First-principles data

FeSc2TaS6 (Cmc21)
functional: r²SCAN+rVV10
total magnetic moment: 0.00 μB per formula unit

Sn$_{16}$Zn$_{7}$Cd$_{8}$PdSb$_{32}$ (P$\bar{4}$)
functional: r²SCAN+rVV10
net magnetisation: 0.00 μB per formula unit

FeKSe$_{2}$O$_{8}$ (P321)
functional: r2SCAN
remark: another spin order may be lower
magnetic moment per formula unit: 5.00 μB

BeCu$_{2}$SiTe$_{4}$ (Pc)
functional: HSE06
magnetic moment: 0.00 μB per formula unit

HfMoTi2O8 (P422)
functional: HSE06
remark: another spin order may be lower
net magnetisation: 2.00 μB per formula unit

ReCs$_{2}$Cl$_{6}$ (Fm$\bar{3}$m)
functional: r²SCAN+rVV10
magnetic moment per formula unit: 0.00 μB

MoCu$_{2}$Br$_{6}$ (R$\bar{3}$)
functional: r²SCAN+rVV10
remark: doubtful: the run may have ended in a false, metastable or unconverged electronic or spin state
net magnetic moment: 3.82 μB per formula unit

SnNa$_{2}$Se$_{3}$ (Cmc2$_{1}$)
functional: r²SCAN+rVV10
total magnetic moment: 0.00 μB/formula unit

InTi$_{2}$B$_{2}$ (P$\bar{6}$m2)
functional: r²SCAN+rVV10
net magnetisation: 0.00 μB per formula unit

TaBaO$_{3}$ (Pm$\bar{3}$m)
functional: r2SCAN
total magnetic moment: 0.00 μB/formula unit

SmHO$_{2}$ (P2$_{1}$/m)
functional: N12
remark: other calculations of this phase find no net moment
net magnetic moment: 5.0 μB per formula unit

FeRh6B3 (Cm)
functional: PBE
total magnetic moment per formula unit: 3.91 μB

Co3Cr2F15 (C2/c)
functional: r²SCAN+U
magnetic moment: 0.00 μB/formula unit

GdGaTeO6 (P-31c)
functional: PBE
total spin moment per formula unit: 0.00 μB

SnSb$_{2}$Te$_{4}$ (R$\bar{3}$m)
functional: vdW-DF3-opt2
total spin moment: 0.00 μB/formula unit

Mo$_{24}$Se$_{31}$ (R3)
functional: r2SCAN
magnetic moment: 0.00 μB per formula unit

Cs3AsO4 (Imm2)
functional: r2SCAN
total spin moment: 0.00 μB/formula unit

HgMg$_{2}$Te$_{3}$ (Imm2)
functional: r²SCAN+rVV10
magnetic moment: 0.00 μB per formula unit

LiCu2Si (Fm-3m)
functional: r2SCAN
total magnetic moment: 0.00 μB per formula unit

W$_{3}$Ru$_{2}$C$_{2}$N$_{3}$ (P$\bar{6}$m2)
functional: HSE06
remark: another spin order may be lower
magnetic moment per formula unit: 2.92 μB

BeSr$_{2}$N$_{2}$ (R$\bar{3}$m)
functional: r2SCAN
net magnetisation: 0.00 μB per formula unit

BeLiAs (P4/nmm)
functional: HSE06
magnetic moment: 0.00 μB per formula unit

Al$_{2}$PtLi$_{2}$ (R$\bar{3}$m)
functional: r2SCAN
total spin moment per formula unit: 0.00 μB

Zn$_{16}$CdMg$_{15}$S$_{32}$ (I$\bar{4}$m2)
functional: r²SCANh
total spin moment: 0.00 μB per formula unit

PbCa$_{2}$O$_{4}$ (Pbam)
functional: r2SCAN
net magnetisation: 0.00 μB per formula unit

delafossite ScAgO$_{2}$
functional: r²SCAN+rVV10
total spin moment: 0.00 μB per formula unit

SnGa$_{2}$Co$_{3}$ (Cmmm)
functional: r2SCAN
remark: the magnetic order is undecided
magnetic moment: 0.00 μB/formula unit

Rh$_{2}$Al$_{4}$O$_{9}$ (C2/m)
functional: HSE06
total spin moment: 0.00 μB per formula unit

CoW$_{3}$B$_{4}$ (Pmm2)
functional: r2SCAN
total spin moment per formula unit: 0.00 μB

FeCaOTe (Cmcm)
functional: GAM
magnetic moment: 0.00 μB per formula unit

CsCl-type AlFe
functional: r2SCAN
remark: other calculations of this phase find no net moment
total magnetic moment: 0.76 μB per formula unit

Nb$_{12}$Ta$_{3}$Ba$_{2}$O$_{32}$ (R3)
functional: r2SCAN
remark: the magnetic order is undecided
magnetic moment: 0.79 μB/formula unit